Simulation summary

[DD-RSH-CAM, with the vacuum from r2SCAN+rVV10] tetragonal HgK2Cl2F2 (001) surface (space group #139): E_vac − E_VBM (DD-RSH-CAM) = 8.82 eV, E_vac − E_CBM (DD-RSH-CAM) = 2.69 eV